At the r2SCAN+D3(BJ) level, MgY2Se4 in R-3m shows a lowest zone-centre optic mode frequency (negative when imaginary) of 19.58 cm^-1.

According to r2SCAN, SrS3 in Aea2 has a lowest zone-centre optic mode frequency (negative when imaginary) of 31.98 cm^-1, an average high-frequency dielectric constant of 4.828 and a long-wavelength refractive index n∞ averaged over polarisation directions of 2.197.

At the PBEsol level, CdCN2 in R-3m (+0.75% axial strain in the [11-20] direction) shows a lowest zone-centre optic mode frequency (negative when imaginary) of 186.0 cm^-1, an average high-frequency dielectric constant of 4.614 and a long-wavelength refractive index n∞ averaged over polarisation directions of 2.148.

At the rVV10 level, HfMo2O8 in P-3m1 (-3.6% biaxial strain in the (0001) plane, other dimensions held) (remark: doubtful: it relaxed to a cell whose proportions differ from the given one's by over 8%) shows a lowest zone-centre optic mode frequency (negative when imaginary) of -74.54 cm^-1.

At the GFN1-xTB (tight binding) level, Ga2Al2P3Bi in P3m1 shows a lowest zone-centre optic mode frequency (negative when imaginary) of 25.12 cm^-1.

At the PBEsol level, CdZn4O5 in R3m shows a lowest zone-centre optic mode frequency (negative when imaginary) of 36.93 cm^-1.

According to HSE06, BaMnSb in P4/nmm (remark: not the ground state) has a lowest zone-centre optic mode frequency (negative when imaginary) of 62.39 cm^-1.

At the optB88-vdW level, GeSe in I4/mmm (at 2 gigapascals) shows a lowest zone-centre optic mode frequency (negative when imaginary) of -65.48 cm^-1.